Calculated properties

When iron monoaluminide(110) surface [P4/mmm] is calculated with DFT-r2SCAN (remark: on (110), next to Al and Fe), the kinetic barrier to dissociation of surface-bound N2 with the r2SCAN meta-GGA is 1.54 eV, the ΔE‡_diss from N2(g) (r²SCAN) is 1.29 eV, the r2SCAN dissociative adsorption energy of N2 (adjacent fragments) is 0.05 eV and the N2 dissociation TS energy (r2SCAN) is 1.289 eV.